Computed values

Calculations on Fe8Co2GaSn (No. 139) with r2SCAN yield a cell volume V (24 atoms) of 300.6 Å³.
Calculations on MgZnO2 (P3m1) with PBEsol yield a cell volume of 142.0 Å³ and a number of atoms in the cell of 12.
With revPBE, we obtain for rock-salt NbC (No. 225) a cell volume (Z = 4) of 91.26 Å³.
With r2SCAN, we obtain for Sr4Mg3Zn2 (No. 12) a unit-cell volume of 600.0 Å³, a number of formula units Z of 2 and a volume per atom of 33.33 Å³.
With HISS, we obtain for VSb2 (I4/mcm) a volume of the unit cell (Z = 4) of 232.1 Å³.
Calculations on Cd3Hg2STe4 (No. 160) with N12 yield a conventional cell volume (hexagonal axes, 30 atoms) of 986.4 Å³.
With PBEsol, we obtain for CaMg4Sc (No. 216) a unit cell volume (24 atoms) of 601.5 Å³.
With PBEsol, we obtain for GdAgOSe (I41md) a cell volume V (16 atoms) of 303.6 Å³ and a volume per atom of 18.98 Å³.
Calculations on BeS (No. 164) with r2SCAN+D3(BJ) yield a cell volume V (4 atoms) of 62.34 Å³ and a volume per atom of 15.59 Å³.
Calculations on B3Al3PSb5 (No. 156) with LDA yield a cell volume (12 atoms) of 258.0 Å³.
With PBEsol, we obtain for CdSnN2 (No. 166) a cell volume V (hexagonal axes, 12 atoms) of 151.7 Å³ and a volume per atom of 12.64 Å³.
With r2SCAN, we obtain for SrZn2As2 (No. 62) a cell volume of 439.2 Å³, a number of atoms in the cell of 20 and a volume per atom of 21.96 Å³.
Calculations on Tl2CdSnSe4 (I-42m) with PBEsol yield a volume of the unit cell of 433.6 Å³ and a number of atoms in the cell of 16.
With r2SCAN, we obtain for LaPd2Sb (Fm-3m) a volume of the conventional unit cell (Z = 4) of 341.8 Å³.
Calculations on CuPt-ordered In0.5Ga0.5Sb with PET-OMat-S+D3(BJ) (machine-learned potential) yield a cell volume V (hexagonal axes) of 383.1 Å³ and a number of atoms in the cell of 12.
Calculations on CuBr (No. 62) with HSE06+D3 yield a volume of the conventional unit cell of 169.0 Å³, a number of atoms in the cell of 8 and a volume per atom of 21.13 Å³.
With PBEsol, we obtain for Hf5ZrFe8In2 (No. 12) a unit cell volume of 471.5 Å³ and a number of formula units Z of 2.
Calculations on Mo3Cr3Sn2 (No. 155) with PBE yield a cell volume (hexagonal axes, 24 atoms) of 373.0 Å³.
Calculations on Cu2CdSnS4 (No. 5) with HSE06 yield a unit-cell volume (16 atoms) of 344.7 Å³.
With r2SCAN, we obtain for RbReO4 (No. 88) a cell volume (24 atoms) of 451.0 Å³.
With HSE06, we obtain for Ti2CoAl5 (No. 12) a conventional cell volume (Z = 2) of 239.0 Å³.
Calculations on Co2V2O7 (No. 2) with r2SCAN+U yield a cell volume (22 atoms) of 266.0 Å³ and a volume per atom of 12.09 Å³.
With r2SCAN, we obtain for brucite Mg(OH)2 (No. 164) a unit cell volume (Z = 1) of 39.80 Å³.
Calculations on Sc6CrRu5 (Cmmm) with r2SCAN yield a unit-cell volume of 400.6 Å³, a number of formula units Z of 2 and a volume per atom of 16.69 Å³.
Calculations on InHCl (No. 139) with PET-OMAD-S (machine-learned potential) (remark: doubtful: it relaxed to a cell whose proportions differ from the given one's by over 8%) yield a conventional cell volume of 300.2 Å³, a number of formula units Z of 4 and a volume per atom of 25.01 Å³.
With r2SCAN, we obtain for CeCr2Si2C (No. 123) a volume of the unit cell of 85.62 Å³, a number of formula units Z of 1 and a volume per atom of 14.27 Å³.
With PBE, we obtain for MoWRu4Co2 (No. 187) a conventional cell volume of 110.0 Å³, a number of atoms in the cell of 8 and a volume per atom of 13.75 Å³.
With HISS, we obtain for AgSbAs2 (No. 122) a unit cell volume (16 atoms) of 431.9 Å³.
With r2SCAN+rVV10, we obtain for Zr2TiMoSe8 (C2/m) a unit cell volume of 554.4 Å³ and a number of formula units Z of 2.
With PBEsol+SOC, we obtain for rock-salt ZnTe (No. 225) a unit cell volume (8 atoms) of 181.6 Å³ and a volume per atom of 22.70 Å³.
Calculations on CsIrSe2 (P-3m1) with HSE06 yield a volume of the unit cell of 102.4 Å³ and a number of formula units Z of 1.
With MACE-MPA-0 (machine-learned potential), we obtain for TaCoAg2Al4 (No. 123) a cell volume V (Z = 1) of 123.1 Å³.